DFT results

* AuRhIrLa2 in Pm: r2SCAN+SOC DOS within ~0.4 eV of E_F 0.586 states/eV per atom
* C (carbon) in Fd-3m, pair made of substitutional S and substitutional Al: HSE (+1/0) thermodynamic transition level above the valence band edge 3.96 eV, (+1/0) thermodynamic transition level below the conduction band edge 1.35 eV, (0/−1) thermodynamic transition level above the valence band edge 4.48 eV, (0/−1) thermodynamic transition level below the conduction band edge 0.83 eV
* amorphous Ge0.06As0.06Sb0.13Se0.75: r2SCAN+rVV10 (remark: a learned potential made the glass) harmonic specific heat at 100 K 0.216 J/g·K, harmonic specific heat at 150 K 0.252 J/g·K, harmonic specific heat at 200 K 0.270 J/g·K, harmonic specific heat at 250 K 0.279 J/g·K, harmonic specific heat at 300 K 0.284 J/g·K, harmonic specific heat at 400 K 0.290 J/g·K
* Bi2SrSe4 in R-3m, T = 300 K: r2SCAN+rVV10 3rd-order/2nd-order force ratio in percent for thermal displacements with classical statistics 21, percentage contribution of four-phonon processes to the scattering of heat-carrying phonons 8, 100 × κ_C/(κ_P + κ_C) 9